Simulation summary

Calculations on Mo5VNb4 (P4/mmm, tetragonal) with DFT-r2SCAN yield a Nb 4d orbital occupancy per atom of 4.2, a barycentre of the filled part of the Nb 4d band referenced to the Fermi energy of -2.15 eV, a V 3d orbital occupancy per atom of 3.8, a barycentre of the filled part of the V 3d band referenced to the Fermi energy of -1.50 eV, a Mo 4d orbital occupancy per atom of 5.3 and a barycentre of the filled part of the Mo 4d band referenced to the Fermi energy of -2.03 eV.
Calculations on a chromium substitutional on tin in Sn7Ti3O20 (Cmmm, orthorhombic) (Wyckoff 4l, (x, y, z) = (0, 0.5, 0.1), allowed chemical potentials minimizing the defect's ΔH_f) with r²SCAN with HSE06 band edges yield a defect formation energy ΔH_D,q (q = +2, E_F = E_V) of -1.13 eV and a defect formation energy ΔH_D,q (q = -1, E_F = E_V) of 2.30 eV.
With DFT-r2SCAN, we obtain for Pt7Ni3 (C2/m, monoclinic) a magnitude of the spin contribution to the nickel magnetic moment in the presence of SOC of 0.99 μB, a magnitude of the spin contribution to the platinum magnetic moment in the presence of SOC of 0.27 μB and a net spin magnetisation including spin-orbit coupling of 4.59 μB per formula unit.
With r²SCAN+rVV10, we obtain for K2Rb2CsP4 (C2/m, monoclinic) a formation energy of -0.54 eV/atom.
Calculations on InHf2Sb3 (P-4m2, tetragonal) with DFT-r2SCAN yield a G of 51.2 GPa, a Young's modulus of 130 GPa, a Poisson's ratio σ of 0.27, a calculated density of 9.83 g/cc, a bulk modulus (K) of 95.1 GPa and a universal anisotropy of 0.74.
Calculations on a neutral platinum vacancy (next to 12 Pt) in Pt4Co (I4/mmm, tetragonal) (Co-rich case, periodic cell with 25 atoms) with PET-OMat-S (machine-learned potential) yield a formation energy E_f of 0.78 eV.
Calculations on V6Sr5O18 (Pmmm, orthorhombic) with PBEsol+DMFT at 600 K, paramagnetic yield a DMFT mass renormalization of 1.46, a Sommerfeld coefficient γ per formula unit from DMFT of 41.0 mJ/(mol K²), a maximum instantaneous local moment along a single axis (DMFT) of 1.60 μB, a largest screened local moment along one axis from paramagnetic DMFT of 0.39 μB and a PM-state E_gap (DMFT) of 0.0 eV.
Calculations on holes in AgAl(SO4)2 (C2/m) with r²SCAN with spin–orbit coupling (remark: The holes are so heavy that they may hop rather than move in bands, which the calculation assumes) yield a Seebeck coefficient S at T = 600 K and doping concentration 1e+18 cm⁻³ of 799 μV/K, a Seebeck coefficient S at T = 600 K and doping concentration 1e+19 cm⁻³ of 600 μV/K, a Seebeck coefficient S at T = 600 K and doping concentration 1e+20 cm⁻³ of 402 μV/K and a Seebeck coefficient S at T = 600 K and doping concentration 1e+21 cm⁻³ of 200 μV/K.
Calculations on a carbon substitutional on antimony in KSb (P21/c, monoclinic) (at (0.32, 0.6, 0.29), Wyckoff 4e, for the growth condition that minimizes the defect's E_f) with r²SCAN+rVV10 with HSE06 band edges yield a defect formation energy ΔH_D,q (q = +1, E_F = E_V) of 3.43 eV, a defect formation energy ΔH_D,q (q = 0, E_F = E_V) of 3.70 eV and a defect formation energy ΔH_D,q (q = -1, E_F = E_V) of 4.68 eV.
With DFT-r2SCAN, we obtain for Rh2VMg (Fm-3m, cubic) an interband contribution to ε_2 at 0.5 eV of 90, an interband contribution to ε_2 at 0.75 eV of 50, an interband contribution to ε_2 at 1 eV of 40, an interband contribution to ε_2 at 1.25 eV of 33, an interband contribution to ε_2 at 1.5 eV of 28 and an interband contribution to ε_2 at 2 eV of 23.
Calculations on TaLuO4 (P2/c, monoclinic) with HSE06, of the electrons alone, at long wavelengths yield a birefringence of 0.079 and a refractive index of 2.016.
Calculations on L12 Fe3Ga (Pm-3m) (+1.5% uniaxial strain along [111]) with HISS (remark: doubtful: the cells may be in different spin or electronic states, so their differences needn't come from the stated change) yield a net magnetization of 2.03 μ_B/atom.
With r²SCAN+U, we obtain for NpGaRb2Br6 (P21/c, monoclinic) a Np 5f orbital occupancy per atom of 4.2, an occupied Np 5f band center relative to the valence band maximum of -0.50 eV, a Br 4p orbital occupancy per atom of 5.5 and an occupied Br 4p band center relative to the valence band maximum of -2.54 eV.
With DFT-r2SCAN, we obtain for YCu3S3 (P-31m) an rms atomic displacement of yttrium per Cartesian direction at 298 K of 0.083 angstrom, an rms atomic displacement of copper per Cartesian direction at 298 K of 0.122 angstrom and an rms atomic displacement of sulfur per Cartesian direction at 298 K of 0.088 angstrom.
With r²SCAN+rVV10 with HSE06 band edges, we obtain for tetragonal YSi2(001) on a tetragonal BaAu2O4(110) substrate (remark: this method failed a lab check: a barrier's change between two metals on one substrate) an n-type Schottky barrier height of 0.744 eV and a p-type Schottky barrier height of 2.26 eV.
Calculations on Ni3MnSc2 (Cmmm, orthorhombic) (+0.8% axial strain in the [001] direction) with DFT (LDA) yield a mean density of states in a window of roughly ±0.2 eV centred on E_F of 0.743 states/eV per atom, an electron spin polarization in an energy window around E_F of -26.45 % and a maximum local spin moment of 3.236 μB.
Calculations on Pd3V2Nb (P4/mmm, tetragonal) with SCAN yield a mean density of states in a window of roughly ±0.2 eV centred on E_F of 0.802 states/eV per atom.
Calculations on the (1 0 0) surface plane of AlCdCuS3 (Cm, monoclinic) with DFT-r2SCAN (remark: may be polar) yield a surface energy γ of 0.61 J/m².
Calculations on Hg5Zn2Se3Te4 (R3m) with Stillinger-Weber (force field) yield a C44 of 16.02 GPa, a Poisson's ratio (Voigt–Reuss–Hill average) of 0.339, a speed of sound (longitudinal, polycrystalline) of 3.106 km/s, a polycrystalline transverse sound velocity of 1.532 km/s and a Debye temperature Θ_D from the average sound velocity of 165.3 K.
With DFT-r2SCAN, we obtain for the (1 1 0) surface plane of chalcopyrite CdSiAs2 (I-42d, tetragonal) a surface energy γ of 0.62 J/m².
With DFT-r2SCAN, we obtain for Ti2AlTe4 (C2/m, monoclinic) a N(E_F) including spin-orbit coupling of 0.43 per eV per atom.
With DFT (LDA), we obtain for an antimony substitutional on phosphorus (site 2 of 2) in Cu2MgP2O8 (P1, triclinic) (1 out of 8) (remark: doubtful: the run may have ended in a false, metastable or unconverged electronic or spin state) a total magnetic moment per cell of 0.000 μB and a maximum local spin moment of 0.000 μB.
With G0W0@r²SCAN, we obtain for antifluorite Mg2Ge (Fm-3m, cubic) (at the r2SCAN geometry) a calculated VBM–CBM gap of 0.77 eV. When Mg2Ge (Fm-3m) is measured, the band gap is 0.57 eV (0 K, indirect).
Calculations on Mo(110)/1L-SnSe2 with r²SCAN+rVV10 with HSE06 band edges (remark: the sheet didn't stay whole; this method failed a lab check: a barrier's change between two contacts, against spectra) yield an n-type Schottky barrier height of 0.494 eV and a p-type Schottky barrier height of 0.941 eV.